| formula | functional | remark | unrelaxed work of separation [J/m²] | spacing [Å] | work function of the contact [eV] | change of vacuum level on adding the sheet [eV] |
|---|---|---|---|---|---|---|
| 1L WSe2 on a Ru(10-10) electrode | r2SCAN+rVV10 | - | 1.323 | 2.315 | 4.827 | -0.518 |
| 1L α-In2Se3 (octahedral In down) on a W(111) electrode | r2SCAN+rVV10 | the sheet didn't stay whole | 4.136 | 1.676 | 4.260 | -0.172 |
| 1L GeS on a TiTe2 electrode | r2SCAN+rVV10 | - | 0.312 | 3.32 | 5.02 | -0.0483 |
| 1L WSi2N4 on an Ag(110) electrode | r2SCAN+rVV10 | - | 0.422 | 2.92 | 4.20 | -0.809 |
| 1L WSSe (S side down) on a Pb(111) electrode | r2SCAN+rVV10 | - | 0.410 | 3.296 | 3.862 | -0.182 |
| 1L WSe2 on a Mo(110) electrode | r2SCAN+rVV10 | - | 1.277 | 2.534 | 4.770 | -0.584 |
| 1L HfS2 on a Ti(10-10) electrode | r2SCAN+rVV10 | the sheet didn't stay whole | 3.116 | 1.428 | 3.844 | 1.300 |
| 1L α-In2Se3 (octahedral In down) on a Sn(100) electrode | r2SCAN+rVV10 | - | 0.461 | 3.091 | 4.182 | -0.348 |
| monolayer Bi2Se3 on CoSi2(111) | r2SCAN+rVV10 | - | 0.370 | 2.91 | 5.22 | -0.168 |
| monolayer MoTe2 on Ru(10-10) | r2SCAN+rVV10 | - | 1.82 | 2.24 | 4.83 | -0.457 |
| 1L SnSe2 on a Ti(10-10) electrode | r2SCAN+rVV10 | the sheet didn't stay whole | 7.140 | 1.282 | 4.016 | 1.538 |
| monolayer h-BN on RhTe2 | r2SCAN+rVV10 | - | 0.258 | 3.613 | 5.176 | -0.247 |
| monolayer SnS on Al(111) | r2SCAN+rVV10 | - | 0.542 | 3.026 | 4.131 | -0.142 |
| monolayer WSSe (Se side down) on NiSi2(110) | r2SCAN+rVV10 | - | 0.353 | 3.42 | 5.031 | 0.452 |
| 1L HfSe2 on a Ca2N electrode | r2SCAN+rVV10 | - | 1.75 | 2.51 | 3.57 | 1.12 |
| 1L SnSe2 on a graphite electrode | r2SCAN+rVV10 | - | 0.285 | 3.477 | 4.475 | 0.782 |